AgAlSTe in No. 5, C2 configuration | LDA (remark: doubtful: it includes the strain energy of another functional's geometry) | energy relative to the I212121 ordering: 5.583 meV per atom
AgInTeSe in No. 9, P1 ordered phase, 67% dissimilar pairs | vdW-DF (remark: doubtful: it includes the strain energy of another functional's geometry) | energy relative to the I212121 ordering: -2.588 meV per atom